Simulation summary

Sr2InSbS5 in Cmc21
functional: r2SCAN+rVV10 shifted to the HSE06 gap
calculated absorption onset energy minus bandgap: 0.52 eV
optical absorption edge at 10 μm⁻¹ (direct transitions only): 2.95 eV
optical absorption coefficient for vertical transitions at a wavelength of 589 nm: 0.00 per μm
limiting efficiency of a 0.5-micrometre-thick solar cell based on the direct absorption spectrum: 10.3 %

Cs3KNa2As2 in P3m1
functional: r2SCAN+rVV10 shifted to the HSE06 gap
calculated absorption onset energy minus bandgap: 0.30 eV
optical absorption edge at 10 μm⁻¹ (direct transitions only): 1.86 eV
optical absorption coefficient for vertical transitions at a wavelength of 589 nm: 29 per μm
limiting efficiency of a 0.5-micrometre-thick solar cell based on the direct absorption spectrum: 22.0 %

Rb3P2Br9 in P-3m1
functional: r2SCAN+rVV10 shifted to the HSE06 gap
calculated absorption onset energy minus bandgap: 0.05 eV
optical absorption edge at 10 μm⁻¹ (direct transitions only): 2.42 eV
optical absorption coefficient for vertical transitions at a wavelength of 589 nm: 1.3 per μm
limiting efficiency of a 0.5-micrometre-thick solar cell based on the direct absorption spectrum: 20.0 %

Cs2IrO2Cl4 in I4/mmm
functional: r2SCAN+rVV10 shifted to the HSE06 gap
calculated absorption onset energy minus bandgap: 0.06 eV
optical absorption edge at 10 μm⁻¹ (direct transitions only): 3.76 eV
optical absorption coefficient for vertical transitions at a wavelength of 589 nm: 0.00 per μm
limiting efficiency of a 0.5-micrometre-thick solar cell based on the direct absorption spectrum: 6.1 %

CsMn3O6 in C2
functional: r2SCAN+U shifted to the HSE06 gap
calculated absorption onset energy minus bandgap: 0.14 eV
optical absorption coefficient for vertical transitions at a wavelength of 589 nm: 0.00 per μm
limiting efficiency of a 0.5-micrometre-thick solar cell based on the direct absorption spectrum: 4.3 %

Sr2BiRuO6 in C2/m
functional: r2SCAN shifted to the HSE06 gap
calculated absorption onset energy minus bandgap: 0.10 eV
optical absorption edge at 10 μm⁻¹ (direct transitions only): 1.70 eV
optical absorption coefficient for vertical transitions at a wavelength of 589 nm: 30 per μm
limiting efficiency of a 0.5-micrometre-thick solar cell based on the direct absorption spectrum: 30.3 %

ScSb3Te6 in R-3m
functional: r2SCAN+rVV10 shifted to the HSE06 gap
calculated absorption onset energy minus bandgap: 0.32 eV
optical absorption edge at 10 μm⁻¹ (direct transitions only): 1.48 eV
optical absorption coefficient for vertical transitions at a wavelength of 589 nm: 62 per μm
limiting efficiency of a 0.5-micrometre-thick solar cell based on the direct absorption spectrum: 24.2 %

Ac2MgTiS6 in C2/m
functional: r2SCAN shifted to the HSE06 gap
calculated absorption onset energy minus bandgap: 0.15 eV
optical absorption edge at 10 μm⁻¹ (direct transitions only): 2.27 eV
optical absorption coefficient for vertical transitions at a wavelength of 589 nm: 3.7 per μm
limiting efficiency of a 0.5-micrometre-thick solar cell based on the direct absorption spectrum: 22.4 %

AgZn3(CO3)4 in C2
functional: r2SCAN shifted to the HSE06 gap
calculated absorption onset energy minus bandgap: 0.01 eV
optical absorption edge at 10 μm⁻¹ (direct transitions only): 1.34 eV
optical absorption coefficient for vertical transitions at a wavelength of 589 nm: 9.5 per μm
limiting efficiency of a 0.5-micrometre-thick solar cell based on the direct absorption spectrum: 32.7 %

PbBi6PtI12 in R-3
functional: r2SCAN shifted to the HSE06 gap + spin-orbit coupling
calculated absorption onset energy minus bandgap: 0.30 eV
optical absorption edge at 10 μm⁻¹ (direct transitions only): 1.73 eV
optical absorption coefficient for vertical transitions at a wavelength of 589 nm: 24 per μm
limiting efficiency of a 0.5-micrometre-thick solar cell based on the direct absorption spectrum: 24.6 %

BaP in Pbca
functional: r2SCAN+rVV10 shifted to the HSE06 gap
calculated absorption onset energy minus bandgap: 0.20 eV
optical absorption edge at 10 μm⁻¹ (direct transitions only): 1.95 eV
optical absorption coefficient for vertical transitions at a wavelength of 589 nm: 16 per μm
limiting efficiency of a 0.5-micrometre-thick solar cell based on the direct absorption spectrum: 27.5 %

KTcCl5 in P-1
functional: r2SCAN+rVV10 shifted to the HSE06 gap
calculated absorption onset energy minus bandgap: 0.62 eV
optical absorption edge at 10 μm⁻¹ (direct transitions only): 3.24 eV
optical absorption coefficient for vertical transitions at a wavelength of 589 nm: 0.00 per μm
limiting efficiency of a 0.5-micrometre-thick solar cell based on the direct absorption spectrum: 6.0 %

FeSb4O12 in P1
functional: r2SCAN+U shifted to the HSE06 gap
calculated absorption onset energy minus bandgap: 0.08 eV
optical absorption edge at 10 μm⁻¹ (direct transitions only): 2.61 eV
optical absorption coefficient for vertical transitions at a wavelength of 589 nm: 0.00 per μm
limiting efficiency of a 0.5-micrometre-thick solar cell based on the direct absorption spectrum: 17.2 %

CePH in P63/mmc
functional: r2SCAN shifted to the HSE06 gap
calculated absorption onset energy minus bandgap: 0.03 eV
optical absorption edge at 10 μm⁻¹ (direct transitions only): 1.16 eV
optical absorption coefficient for vertical transitions at a wavelength of 589 nm: 50 per μm
limiting efficiency of a 0.5-micrometre-thick solar cell based on the direct absorption spectrum: 26.9 %

Rb2PaPu2S6 in C2/m
functional: r2SCAN+rVV10 shifted to the HSE06 gap
calculated absorption onset energy minus bandgap: 0.03 eV
optical absorption edge at 10 μm⁻¹ (direct transitions only): 2.08 eV
limiting efficiency of a 0.5-micrometre-thick solar cell based on the direct absorption spectrum: 14.8 %

AgMoSbO6 in P-31c
functional: r2SCAN shifted to the HSE06 gap
calculated absorption onset energy minus bandgap: 0.39 eV
optical absorption edge at 10 μm⁻¹ (direct transitions only): 2.43 eV
optical absorption coefficient for vertical transitions at a wavelength of 589 nm: 4.1 per μm
limiting efficiency of a 0.5-micrometre-thick solar cell based on the direct absorption spectrum: 19.7 %

Rb2Mg3HgF12 in R-3m
functional: r2SCAN shifted to the HSE06 gap
calculated absorption onset energy minus bandgap: 0.01 eV
optical absorption edge at 10 μm⁻¹ (direct transitions only): 1.84 eV
optical absorption coefficient for vertical transitions at a wavelength of 589 nm: 9.4 per μm
limiting efficiency of a 0.5-micrometre-thick solar cell based on the direct absorption spectrum: 28.5 %

CsErGeSe3 in P21/m
functional: r2SCAN+rVV10 shifted to the HSE06 gap
remark: 4f levels left out
calculated absorption onset energy minus bandgap: 0.15 eV
optical absorption edge at 10 μm⁻¹ (direct transitions only): 2.30 eV
optical absorption coefficient for vertical transitions at a wavelength of 589 nm: 2.3 per μm
limiting efficiency of a 0.5-micrometre-thick solar cell based on the direct absorption spectrum: 25.2 %

Ca3BiTe in Cmce
functional: r2SCAN shifted to the HSE06 gap + spin-orbit coupling
calculated absorption onset energy minus bandgap: 0.29 eV
optical absorption edge at 10 μm⁻¹ (direct transitions only): 1.22 eV
optical absorption coefficient for vertical transitions at a wavelength of 589 nm: 19 per μm
limiting efficiency of a 0.5-micrometre-thick solar cell based on the direct absorption spectrum: 14.7 %

Fr3Na(O2)4 in I-42m
functional: r2SCAN shifted to the HSE06 gap
calculated absorption onset energy minus bandgap: 0.04 eV
optical absorption edge at 10 μm⁻¹ (direct transitions only): 7.06 eV
optical absorption coefficient for vertical transitions at a wavelength of 589 nm: 0.00 per μm
limiting efficiency of a 0.5-micrometre-thick solar cell based on the direct absorption spectrum: 7.7 %

Th2NpN5 in C2/c
functional: r2SCAN shifted to the HSE06 gap
calculated absorption onset energy minus bandgap: 0.02 eV
optical absorption edge at 10 μm⁻¹ (direct transitions only): 2.56 eV
optical absorption coefficient for vertical transitions at a wavelength of 589 nm: 1.7 per μm
limiting efficiency of a 0.5-micrometre-thick solar cell based on the direct absorption spectrum: 22.6 %

YCuTe2 in P3m1
functional: r2SCAN+rVV10 shifted to the HSE06 gap
calculated absorption onset energy minus bandgap: 0.97 eV
optical absorption edge at 10 μm⁻¹ (direct transitions only): 2.16 eV
optical absorption coefficient for vertical transitions at a wavelength of 589 nm: 2.3 per μm
limiting efficiency of a 0.5-micrometre-thick solar cell based on the direct absorption spectrum: 9.2 %

Cs3ErY2Te6 in C2/m
functional: r2SCAN+rVV10 shifted to the HSE06 gap
remark: 4f levels left out
calculated absorption onset energy minus bandgap: 0.93 eV
optical absorption edge at 10 μm⁻¹ (direct transitions only): 2.95 eV
optical absorption coefficient for vertical transitions at a wavelength of 589 nm: 0.00 per μm
limiting efficiency of a 0.5-micrometre-thick solar cell based on the direct absorption spectrum: 4.1 %

Ru2OF5 in P3_121
functional: r2SCAN shifted to the HSE06 gap
calculated absorption onset energy minus bandgap: 0.04 eV
optical absorption edge at 10 μm⁻¹ (direct transitions only): 1.81 eV
optical absorption coefficient for vertical transitions at a wavelength of 589 nm: 32 per μm
limiting efficiency of a 0.5-micrometre-thick solar cell based on the direct absorption spectrum: 27.1 %